We ran r2SCAN on Ta13Sn3 (Amm2) and found that its ρλ along the worst axis is 18.4 ×10⁻¹⁶ Ω m².
When C20H20N2O8Zn (P-1) is calculated with r2SCAN+rVV10 shifted to the HSE06 gap, the static refractive index n(0) is 1.79, the electronic contribution to the dielectric constant is 3.20, the real refractive index (589 nm) is 1.84, the long-wavelength Δn is 0.272, the birefringence at 589 nm is 0.315 and the photon energy at which the direct absorption coefficient reaches 1 μm⁻¹ is 3.70 eV.
When MgNi2IrB (P4/mmm) is calculated with r2SCAN, the average Bader charge of Mg is 1.63 e, the average Bader charge of Ni is -0.14 e, the average Bader charge of Ir is -1.13 e and the average Bader charge of B is -0.21 e.
We ran r2SCAN+rVV10 on a (112)-oriented surface of Ga2SiTe (I-42d) (remark: may be polar) and found that its surface energy per unit area is 0.91 J/m².